NbTiB₄ (space group No. 71) was studied in DFT (r2SCAN), where its convex hull distance ΔE_hull equals 0.0 meV atom⁻¹, its cohesive energy equals 6.93 eV per atom, its density of states at the Fermi level equals 0.24 per eV per atom, its bare Sommerfeld coefficient equals 3.36 mJ/(mol K²) and its ρ_calc equals 5.73 g/cc.

Zr₃Te (space group No. 82) was studied in DFT (r2SCAN), where its convex hull distance ΔE_hull equals 0.0 meV atom⁻¹, its cohesive energy equals 5.41 eV per atom, its density of states at the Fermi level equals 0.70 per eV per atom, its bare Sommerfeld coefficient equals 6.64 mJ/(mol K²), its ρ_calc equals 7.25 g/cc and its formation energy with SOC equals -0.572 eV per atom.

CSi₉ (space group No. 44) was studied in DFT (r2SCAN), where its lowest zone-center optical phonon frequency (negative if imaginary) equals 129.3 cm-1, its orientation-averaged linear thermal expansion coefficient αL(300 K) equals 2.796 ppm/°C, its Gruneisen gamma at 300 K equals 0.505, its isobaric heat capacity Cp at T = 300 K equals 190.3 J/(mol K) and its third-law entropy at 298.15 K equals 174.1 J/(mol K).

Within PBEsol+DMFT, Pt₅Co (space group No. 65) is found to have an electronic specific heat coefficient of 85.80 mJ/(mol K²).

Within DFT (r2SCAN), OsLi₄H₆ (space group No. 167) is found to have a Cv (T = 50 K) of 21 J/(mol K), a Cv (T = 100 K) of 54 J/(mol K), a Cv (T = 200 K) of 110 J/(mol K), a Cv (T = 298 K) of 148 J/(mol K), a Cv (T = 600 K) of 211 J/(mol K) and a Cv (T = 1000 K) of 243 J/(mol K).

SnPd₂Lu (space group No. 225) was studied in DFT (r2SCAN), where its convex hull distance ΔE_hull equals 0.0 meV atom⁻¹, its cohesive energy equals 4.84 eV per atom, its density of states at the Fermi level equals 0.40 per eV per atom, its bare Sommerfeld coefficient equals 3.76 mJ/(mol K²), its ρ_calc equals 11.36 g/cc and its formation energy with SOC equals -0.887 eV per atom.

Within a learned potential, harmonic, at constant volume, without any electrons' part, on a structure that the potential relaxed and DFT didn't, Cd₅Ag₆La (space group No. 88) (element: La) is found to have a harmonic vibrational heat capacity at T = 298 K using a machine-learning force field (MLFF) of 293 J/(mol K).

Y6RuSb2 (space group P-62m) was studied in r²SCAN+rVV10, where its convex hull distance ΔE_hull equals 8 meV atom⁻¹, its cohesive energy equals 5.04 eV per atom, its density of states at the Fermi level equals 0.54 per eV per atom, its bare Sommerfeld coefficient equals 11.52 mJ/(mol K²), its ρ_calc equals 5.99 g/cc and its formation energy with SOC equals -0.782 eV per atom.

Within DFT (r2SCAN), ZnRu₂P (space group No. 63) is found to have a convex hull distance ΔE_hull of 0.0 meV atom⁻¹, a cohesive energy of 4.80 eV per atom, a density of states at the Fermi level of 0.44 per eV per atom, a bare Sommerfeld coefficient of 4.12 mJ/(mol K²) and a ρ_calc of 9.18 g/cc.

Within DFT (r2SCAN), MgZnSi2O6 (space group C2/c) is found to have a vib. entropy (50 K) of 7 J/(mol K), a vib. entropy (100 K) of 31 J/(mol K), a vib. entropy (200 K) of 93 J/(mol K), a vib. entropy (298 K) of 150 J/(mol K), a vib. entropy (600 K) of 285 J/(mol K) and a vib. entropy (1000 K) of 402 J/(mol K).

MnLi₂SbSe₄ (space group No. 10) was studied in DFT (r2SCAN), where its convex hull distance ΔE_hull equals 33 meV atom⁻¹, its cohesive energy equals 3.22 eV per atom, its density of states at the Fermi level equals 0.42 per eV per atom, its bare Sommerfeld coefficient equals 7.92 mJ/(mol K²), its ρ_calc equals 4.99 g/cc and its formation energy with SOC equals -0.834 eV per atom.

Within DFT (r2SCAN), Sn₂Co₂Sc (space group No. 59) is found to have a convex hull distance ΔE_hull of 65 meV atom⁻¹, a cohesive energy of 4.23 eV per atom, a density of states at the Fermi level of 0.54 per eV per atom, a bare Sommerfeld coefficient of 6.35 mJ/(mol K²), a ρ_calc of 7.55 g/cc and a formation energy with SOC of -0.225 eV per atom.